A randomly substituted solid solution of Gd<sub>0.25</sub>In<sub>1.75</sub>O<sub>3</sub> (No. 206) was studied in r2SCAN, where its mean nearest-neighbour In–O distance equals 2.20 Å and its mean nearest-neighbour Gd–O distance equals 2.30 Å.
A randomly substituted solid solution of Y<sub>0.5</sub>Gd<sub>1.5</sub>Ti<sub>2</sub>O<sub>7</sub> (No. 227) was studied in r2SCAN, where its mean nearest-neighbour Gd–O distance equals 2.43 Å and its mean nearest-neighbour Y–O distance equals 2.41 Å.
Within r2SCAN, a random alloy of Cu2Cd0.5Mn0.5SiS4 (Pmn21) is found to have a mean nearest-neighbour Cd–S distance of 2.54 Å and a mean nearest-neighbour Mn–S distance of 2.43 Å.
A randomly substituted solid solution of V<sub>0.062</sub>Hf<sub>0.938</sub>O<sub>2</sub> (No. 14) was studied in r2SCAN, where its mean nearest-neighbour Hf–O distance equals 2.14 Å and its mean nearest-neighbour V–O distance equals 2.08 Å.
Within r2SCAN, a random alloy of SrIn0.5Y1.5O4 (Pnma) is found to have a mean nearest-neighbour In–O distance of 2.23 Å and a mean nearest-neighbour Y–O distance of 2.28 Å.
A random alloy of LaV0.25Ti0.75O3 (Pnma) was studied in r2SCAN+U, where its mean nearest-neighbour V–O distance equals 2.09 Å and its mean nearest-neighbour Ti–O distance equals 2.02 Å.